Simulation summary

Calculations on tetragonal AlGaHgS4 [#82] with hybrid DFT (HSE06) yield a computed band-gap energy of 2.85 eV.
Calculations on tetragonal AlGa2In2As5 [#119] with HSE12s+SOC yield a computed band-gap energy of 1.06 eV.